First-principles data

Within r2SCAN+rVV10, LiCoGa2 (Fm-3m) is found to have a chroma of 9, a L* value of 76, a red–green coordinate a* of -4, a b* component in CIE L*a*b* color space of 8, a lowest principal plasma energy of 4.95 eV and a plasma frequency anisotropy ωp,mid/ωp,max along the principal axes of 1.